Simulation summary

SnPb3C2Ge2 [Pmm2, orthorhombic] by GGA-PBE => unit cell volume (Z = 1) 203.1 Å³